With r²SCAN, we obtain for Sc6C3S in P21/m an electronic DOS at the Fermi energy of 0.33 per eV per atom.
Calculations on Ge(110) [Fd-3m] with a Pb3O4(100) [Pbam] overlayer with r²SCAN+rVV10 yield a separation work of 1.83 J m-2, a smallest cross-interface atomic separation of 1.77 angstrom and an interfacial dipole shift of 0.54 eV.
Calculations on C11H9N3 in P-1, No. 2 with r²SCAN+rVV10 shifted to the HSE06 gap yield a principal refractive index at 589 nm (35° from b) of 1.53, a RI at 589 nm (vibration direction 9° from a) of 1.93 and a n (λ = 589 nm, E at 29° to c) of 2.31.
Calculations on Ba4Mg(CN2)4F2 in P21/c (at 300 K) with r²SCAN yield a κ_L along a in a single 100 nm grain of 1.1 W/(m K), an intragranular κ_lat along the b axis (grain size 100 nm) of 1.2 W/(m K) and a κ_L along c in a single 100 nm grain of 1.3 W/(m K).
Calculations on Li replacing Sr (Li_{Sr}) in B6CaHfO18Sr6 in R-3, No. 148 (in the growth that favours it most) with r²SCAN with HSE06 band edges (remark: further charges may be stable) yield an energy of defect formation with the Fermi level at the gap centre of 0.05 eV.
With r²SCAN+SOC, we obtain for IrRu7 in Fm-3m, No. 225 (on the lattice of IrPt7) a calculated band gap of 0.00 eV.
With GGA-PBEsol, we obtain for As2Ni4Sr in R-3m, No. 166 a volumetric mass density of 7.38 g/cm^3, an energy above the convex hull of competing phases of 26 meV/atom and a DOS(E_F) of 0.66 per eV per atom.
With r²SCAN with spin–orbit coupling, we obtain for CoPd7 in Fm-3m, No. 225 a m_L(Co) with spins along the a direction of 0.085 Bohr magnetons.
With r²SCAN, we obtain for La3RhAg in P-1 a La 5d partial density of states at the Fermi level per eV per La atom of 1.11, a La 4f partial density of states at the Fermi level per eV per La atom of 0.11, a Rh 4d partial density of states at the Fermi level per eV per Rh atom of 0.20 and an Ag 4d partial density of states at the Fermi level per eV per Ag atom of 0.062.
Calculations on CrP2S6 in R3, No. 146 (at 600 K) with r²SCAN+rVV10 yield a median v_g of heat-carrying phonons along the direction of lowest κ of 1.6 km s⁻¹ and a median phonon scattering time for heat-carrying modes in the direction of poorest heat conduction of 14 ps.
Calculations on Ti2AlN(0001) [P63/mmc] with a W(111) [Im-3m] overlayer with r²SCAN+rVV10 yield a separation work of 4.61 J m-2, a smallest cross-interface atomic separation of 2.48 angstrom and a contact potential difference Φ(film) − Φ(substrate) of -0.615 eV.
Calculations on a PtSi(100) slab in P4/nmm, No. 129 (outermost layer PtSi, subsurface PtSi) with r²SCAN yield a displacement of surface platinum atoms away from the middle of the slab of -0.17 angstrom and a displacement of surface silicon atoms away from the middle of the slab of -0.07 angstrom.